| Formula | Symmetry | Method | Result |
|---|---|---|---|
| NiB4 | R-3m | r²SCAN | volume of the conventional unit cell (hexagonal axes) 109.1 Å³; number of atoms in the cell 15 |
| Bi4Se3 | R-3m | WC | conventional cell volume (hexagonal axes) 636.3 Å³; number of formula units Z 3 |